Task: estimate the r2SCAN result for In8 Ru1 Y2 (#123).
Answer: reflectivity at 450 nm 63 %, reflectivity at 550 nm 64 %, reflectivity at 633 nm 63 % and reflectivity at 650 nm 63 %

Task: estimate the r2SCAN result for Au4 Sn3 (#220).
Answer: reflectivity at 450 nm 80 %, reflectivity at 550 nm 82 %, reflectivity at 633 nm 81 % and reflectivity at 650 nm 81 %

Task: estimate the r2SCAN result for Bi1 Ga3 (#99).
Answer: reflectivity at 450 nm 77 %, reflectivity at 550 nm 79 %, reflectivity at 633 nm 74 % and reflectivity at 650 nm 73 %

Q: What does r2SCAN give for Ca3La3Si4 (Amm2)?
A: The reflectivity at 450 nm is 49 %, the reflectivity at 550 nm is 48 %, the reflectivity at 633 nm is 48 % and the reflectivity at 650 nm is 47 %.

Task: estimate the r2SCAN+rVV10 result for As3 Ba2 Hf1 (#63).
Answer: reflectivity at 450 nm 34 %, reflectivity at 550 nm 32 %, reflectivity at 633 nm 32 % and reflectivity at 650 nm 32 %

Q: What does r2SCAN give for Al8 Mg1 Y3 (#156)?
A: The reflectivity at 450 nm is 62 %, the reflectivity at 550 nm is 62 %, the reflectivity at 633 nm is 60 % and the reflectivity at 650 nm is 60 %.

Q: What does r2SCAN give for Ge1 In3 Pd4 Sr2 (#115)?
A: The reflectivity at 450 nm is 51 %, the reflectivity at 550 nm is 71 %, the reflectivity at 633 nm is 76 % and the reflectivity at 650 nm is 76 %.

Q: What does r2SCAN give for RhPt7 (Fm-3m)?
A: The reflectivity at 450 nm is 72 %, the reflectivity at 550 nm is 77 %, the reflectivity at 633 nm is 77 % and the reflectivity at 650 nm is 78 %.

Q: What does r2SCAN give for Ba2 Ge1 In4 Sn3 (#115)?
A: The reflectivity at 450 nm is 63 %, the reflectivity at 550 nm is 59 %, the reflectivity at 633 nm is 56 % and the reflectivity at 650 nm is 56 %.

Task: estimate the r2SCAN result for Cu2 Sn2 Sr1 (#139).
Answer: reflectivity at 450 nm 53 %, reflectivity at 550 nm 44 %, reflectivity at 633 nm 38 % and reflectivity at 650 nm 37 %

Task: estimate the r2SCAN result for VSi2 (I4/mmm).
Answer: reflectivity at 450 nm 45 %, reflectivity at 550 nm 45 %, reflectivity at 633 nm 38 % and reflectivity at 650 nm 37 %

Task: estimate the r2SCAN result for Be1 Ta2 (#140).
Answer: reflectivity at 450 nm 50 %, reflectivity at 550 nm 51 %, reflectivity at 633 nm 58 % and reflectivity at 650 nm 59 %